Calculated properties

HgTe (space group F-43m); Stillinger-Weber (force field); cell volume V 269.6 Å³; number of atoms in the cell 8; volume per atom 33.70 Å³
ScNbW4 (space group F-43m); r²SCAN; cell volume V 427.7 Å³; number of atoms in the cell 24
cesium lead chloride (space group Fddd, orthorhombic); r²SCAN+rVV10; cell volume V 3170 Å³; number of atoms in the cell 80; volume per atom 39.62 Å³
Ti2InC MAX phase; GGA-PBEsol; cell volume V 117.4 Å³; number of atoms in the cell 8
LiCa2Cu2 (space group Cmmm, orthorhombic); GGA-PBEsol; cell volume V 229.8 Å³; number of formula units Z 2
Hf4Ti2SiGe3 (space group Amm2, orthorhombic); r²SCAN; cell volume V 353.9 Å³; number of formula units Z 2
Cd2Al8Sb2AsP5Se2 (space group Pm, monoclinic); r²SCAN; cell volume V 475.0 Å³; number of atoms in the cell 20; volume per atom 23.75 Å³
Mg3Zn2S2Te3 (space group Imm2, orthorhombic); GGA-PBEsol; cell volume V 535.0 Å³; number of formula units Z 2
ordered Sn0.75Ge0.25Se (space group I4/mmm, tetragonal); GGA-PBEsol; cell volume V (32 atoms) 803.8 Å³
Zr3Ni4Si2 (space group P-62m, hexagonal); r²SCAN; cell volume V (9 atoms) 132.6 Å³; volume per atom 14.73 Å³
Y2WC2 (space group P4_2/mnm, tetragonal); r²SCAN; cell volume V 324.4 Å³; number of atoms in the cell 20; volume per atom 16.22 Å³
V10Fe (space group C2/m); r²SCAN; cell volume V 286.4 Å³; number of atoms in the cell 22; volume per atom 13.02 Å³
KH2Cl3 (space group P2_1, monoclinic); r²SCAN+rVV10; cell volume V 265.3 Å³; number of formula units Z 2
1T-zirconium disulfide (space group P-3m1, trigonal); OFR2; cell volume V 69.24 Å³; number of formula units Z 1
KC2S2 (space group I4/mmm, tetragonal); LDA; cell volume V 427.2 Å³; number of atoms in the cell 20
Sc3Os2IrGe2B (space group Amm2, orthorhombic); r²SCAN; cell volume V (Z = 2) 267.7 Å³; volume per atom 14.87 Å³
Sc2TiC3 (space group P-3m1, trigonal); MACE-MPA-0 (machine-learned potential); cell volume V 71.35 Å³; number of formula units Z 1
ZnCdTaN3 (space group Cm); GGA-PBEsol; cell volume V (Z = 8) 662.6 Å³; volume per atom 13.80 Å³
BaCoON (space group P3_1, trigonal); r²SCAN+rVV10; cell volume V 195.2 Å³; number of formula units Z 3; volume per atom 16.27 Å³
LaIrSiO (space group P4/nmm); LAK; cell volume V 134.9 Å³; number of formula units Z 2; volume per atom 16.86 Å³
NbSnSeS3 (space group Pm, monoclinic); PBE+D3(BJ); cell volume V (6 atoms) 131.9 Å³
MgCu2ZnGa2 (space group P-3m1); r²SCAN; cell volume V 89.06 Å³; number of formula units Z 1; volume per atom 14.84 Å³
Ta3CoB3 (space group Cmcm, orthorhombic); r²SCAN; cell volume V 308.6 Å³; number of formula units Z 4; volume per atom 11.02 Å³
LuZnPO (space group P4/nmm, tetragonal); r²SCAN; cell volume V (Z = 2) 125.6 Å³
Sr2MgGe2O7 (space group P-421m); PET-MAD-S 1.6 (machine-learned potential); cell volume V (24 atoms) 354.9 Å³
VAg3 (space group Pm-3m, cubic); SevenNet-0 (machine-learned potential); cell volume V (Z = 1) 68.97 Å³; volume per atom 17.24 Å³
CsCl-type TiAu; EAM (force field); cell volume V (Z = 1) 36.14 Å³
Mg4SeTe3 (space group I-42m, tetragonal); r²SCAN; cell volume V 508.0 Å³; number of formula units Z 2
Hf4CrC2N3 (space group I4mm, tetragonal); HSE (remark: not the ground state; doubtful); cell volume V (Z = 2) 230.3 Å³
Cd3Ag (space group Cmmm); HSE; cell volume V 163.2 Å³; number of atoms in the cell 8
GaSe (space group P-6m2); PET-OMat-S+D3(BJ) (machine-learned potential); cell volume V (Z = 4) 195.8 Å³
Hf2RuPt (space group Pmmm); GGA-PBEsol (remark: doubtful: it relaxed to a cell whose proportions differ from the given one's by over 8%); cell volume V 68.45 Å³; number of formula units Z 1